Task: estimate the r²SCAN result for Hf2PbSrO6 (Imm2, orthorhombic).
Answer: conventional cell volume 274.0 Å³ and number of atoms in the cell 20

Q: What does r²SCAN give for ZrPbPI (R3m, rhombohedral)?
A: The conventional cell volume (hexagonal axes, Z = 3) is 358.2 Å³.

Task: estimate the r²SCAN result for ordered Cd0.25Zn0.75S (P-43m, cubic).
Answer: conventional cell volume 167.4 Å³ and number of atoms in the cell 8

Q: What does PET-OMat-S (machine-learned potential) give for Ni2AuSn (Cmcm)?
A: The conventional cell volume is 237.6 Å³ and the number of formula units Z is 4.

Q: What does MS-PBEl give for CaB2Se4 (Cccm)?
A: The conventional cell volume is 613.0 Å³, the number of atoms in the cell is 28 and the volume per atom is 21.89 Å³.

Task: estimate the HSE06 result for GaNi8Tl7Na8F48 (P312, trigonal).
Answer: conventional cell volume 1017 Å³ and number of atoms in the cell 72

Task: estimate the PET-OMAD-S (machine-learned potential) result for Pb3S2Se (I4/mmm, tetragonal).
Answer: conventional cell volume (12 atoms) 319.8 Å³

Task: estimate the r²SCAN result for TiHf6ScN10 (P-1, triclinic).
Answer: conventional cell volume (Z = 1) 224.3 Å³

Task: estimate the r²SCAN result for FeMo2CrTa2 (C2/m, monoclinic) (remark: doubtful).
Answer: conventional cell volume (Z = 2) 184.5 Å³

Task: estimate the r²SCAN+D3(BJ) result for rock-salt zinc monoxide (Fm-3m, cubic).
Answer: conventional cell volume 76.84 Å³ and number of formula units Z 4

Task: estimate the r²SCAN result for VNbCu6Te8 (P-4m2, tetragonal).
Answer: conventional cell volume 418.3 Å³ and number of formula units Z 1

Task: estimate the HSEsol result for SmK3Sb2 (I-42d, tetragonal).
Answer: conventional cell volume 964.1 Å³ and number of atoms in the cell 24

Q: What does revPBE give for MgO (Fm-3m)?
A: The conventional cell volume (8 atoms) is 78.88 Å³ and the volume per atom is 9.859 Å³.

Q: What does PBE give for MoHfN2 (P-3m1, trigonal)?
A: The conventional cell volume is 44.11 Å³, the number of formula units Z is 1 and the volume per atom is 11.03 Å³.

Q: What does r²SCAN+rVV10 give for MgVI4 (R-3m)?
A: The conventional cell volume (hexagonal axes) is 599.0 Å³ and the number of formula units Z is 3.

Task: estimate the SevenNet-0 (machine-learned potential) result for ScGdTe2 (R-3m, rhombohedral).
Answer: conventional cell volume (hexagonal axes) 334.3 Å³ and number of atoms in the cell 12